Calculated properties

According to r2SCAN meta-GGA, Li3Mn2TaS6 (C2/m) has an electron density-of-states effective mass of 1.8 m₀, a conduction-band effective DOS at 300 K of 6e+19 per cm³, a spacing of the two lowest conduction bands in the spin channel of the CBM of 0.35 eV, a hole effective mass mh* of 0.61 m₀, a valence-band density-of-states effective mass of 0.59 m₀ and a hole effective density of states (Nv) at 300 K of 1.1e+19 per cm³.
At the r²SCAN+rVV10 level, C5H3NI2 (Fmm2, no. 42) shows an electron density-of-states effective mass of 1.1 m₀, a conduction-band effective DOS at 300 K of 2.7e+19 per cm³, a CB1–CB2 separation of 0.38 eV, a hole effective mass mh* of 1.0 m₀, a valence-band density-of-states effective mass of 1.7 m₀ and a hole effective density of states (Nv) at 300 K of 5.3e+19 per cm³.
According to r²SCAN+U, Ag2VF6 (P21/c, no. 14) has an electron density-of-states effective mass of 9.1 m₀, a conduction-band effective DOS at 300 K of 6.9e+20 per cm³, a spacing of the two lowest conduction bands in the spin channel of the CBM of 0.00 eV, an energy of the opposite-spin conduction band minimum above the CBM of 0.77 eV, a hole effective mass mh* of 18 m₀ and a valence-band density-of-states effective mass of 13 m₀.
According to r²SCAN+rVV10, CsGdSiS4 (P212121, no. 19) has an electron density-of-states effective mass of 39 m₀, a conduction-band effective DOS at 300 K of 6.1e+21 per cm³, a spacing of the two lowest conduction bands in the spin channel of the CBM of 0.00 eV, a hole effective mass mh* of 2.2 m₀, a valence-band density-of-states effective mass of 4.7 m₀ and a hole effective density of states (Nv) at 300 K of 2.5e+20 per cm³.
At the r2SCAN meta-GGA level, TmP5O14 (C2/c) shows an electron density-of-states effective mass of 0.54 m₀, a conduction-band effective DOS at 300 K of 1e+19 per cm³, a CB1–CB2 separation of 0.64 eV, a hole effective mass mh* of 6.7 m₀, a valence-band density-of-states effective mass of 5.0 m₀ and a hole effective density of states (Nv) at 300 K of 2.8e+20 per cm³.
At the r2SCAN meta-GGA level, BaPbCd2F8 (I-4m2, no. 119) shows an electron density-of-states effective mass of 3.0 m₀, a conduction-band effective DOS at 300 K of 1.3e+20 per cm³, a CB1–CB2 separation of 1.48 eV, a hole effective mass mh* of 2.5 m₀, a valence-band density-of-states effective mass of 5.1 m₀ and a hole effective density of states (Nv) at 300 K of 2.9e+20 per cm³.
At the r2SCAN meta-GGA level, Li3SrTcN3 (R-3, no. 148) shows an electron density-of-states effective mass of 6.1 m₀, a conduction-band effective DOS at 300 K of 3.8e+20 per cm³, a CB1–CB2 separation of 0.14 eV, a hole effective mass mh* of 2.0 m₀, a valence-band density-of-states effective mass of 7.4 m₀ and a hole effective density of states (Nv) at 300 K of 5e+20 per cm³.
At the r2SCAN meta-GGA level, SrLa2SnO6 (R-3, no. 148) shows an electron density-of-states effective mass of 0.55 m₀, a conduction-band effective DOS at 300 K of 1e+19 per cm³, a CB1–CB2 separation of 0.39 eV, a hole effective mass mh* of 1.3 m₀, a valence-band density-of-states effective mass of 2.9 m₀ and a hole effective density of states (Nv) at 300 K of 1.2e+20 per cm³.
At the r²SCAN+rVV10 level, Tl3Bi2NpS6 (C2/m, no. 12) shows an electron density-of-states effective mass of 0.32 m₀, a conduction-band effective DOS at 300 K of 4.6e+18 per cm³, a spacing of the two lowest conduction bands in the spin channel of the CBM of 0.68 eV, a hole effective mass mh* of 15 m₀, a valence-band density-of-states effective mass of 8.8 m₀ and a hole effective density of states (Nv) at 300 K of 6.5e+20 per cm³.
According to r2SCAN meta-GGA, Cu2Ti3O8 (C2/m, no. 12) has an electron density-of-states effective mass of 8.2 m₀, a conduction-band effective DOS at 300 K of 5.9e+20 per cm³, a spacing of the two lowest conduction bands in the spin channel of the CBM of 1.20 eV, a hole effective mass mh* of 6.1 m₀, a valence-band density-of-states effective mass of 7.0 m₀ and a hole effective density of states (Nv) at 300 K of 4.6e+20 per cm³.
At the r2SCAN meta-GGA level, BaPd2SnS4 (C2, no. 5) shows an electron density-of-states effective mass of 1.0 m₀, a conduction-band effective DOS at 300 K of 2.6e+19 per cm³, a CB1–CB2 separation of 0.67 eV, a hole effective mass mh* of 1.3 m₀, a valence-band density-of-states effective mass of 2.4 m₀ and a hole effective density of states (Nv) at 300 K of 9.1e+19 per cm³.
According to r2SCAN meta-GGA, AlOF (P21/c, no. 14) has an electron density-of-states effective mass of 0.47 m₀, a conduction-band effective DOS at 300 K of 8e+18 per cm³, a CB1–CB2 separation of 3.84 eV, a hole effective mass mh* of 5.4 m₀, a valence-band density-of-states effective mass of 13 m₀ and a hole effective density of states (Nv) at 300 K of 1.2e+21 per cm³.
At the r²SCAN+rVV10 level, NaTlIn2Cl4 (P2/m) shows an electron density-of-states effective mass of 0.51 m₀, a conduction-band effective DOS at 300 K of 9.1e+18 per cm³, a CB1–CB2 separation of 0.14 eV, a hole effective mass mh* of 0.40 m₀, a valence-band density-of-states effective mass of 0.42 m₀ and a hole effective density of states (Nv) at 300 K of 6.7e+18 per cm³.
At the r²SCAN+U level, Na2Co(CO3)2 (P-1, no. 2) shows an electron density-of-states effective mass of 22 m₀, a conduction-band effective DOS at 300 K of 2.7e+21 per cm³, a spacing of the two lowest conduction bands in the spin channel of the CBM of 0.63 eV, a hole effective mass mh* of 3.8 m₀, a valence-band density-of-states effective mass of 3.9 m₀ and a hole effective density of states (Nv) at 300 K of 1.9e+20 per cm³.
At the r²SCAN+rVV10 level, Tl3BiSb2Te6 (C2/m, no. 12) shows an electron density-of-states effective mass of 0.13 m₀, a conduction-band effective DOS at 300 K of 1.1e+18 per cm³, a CB1–CB2 separation of 0.51 eV, a hole effective mass mh* of 0.13 m₀, a valence-band density-of-states effective mass of 0.11 m₀ and a hole effective density of states (Nv) at 300 K of 9.8e+17 per cm³.
According to r2SCAN meta-GGA, Li4RuSbO6 (C2, no. 5) has an electron density-of-states effective mass of 24 m₀, a conduction-band effective DOS at 300 K of 3e+21 per cm³, a spacing of the two lowest conduction bands in the spin channel of the CBM of 1.52 eV, a hole effective mass mh* of 13 m₀, a valence-band density-of-states effective mass of 14 m₀ and a hole effective density of states (Nv) at 300 K of 1.3e+21 per cm³.